First-principles data

LuV2O6 [No. 2] by r2SCAN+U -> computed least direct gap 1.27 eV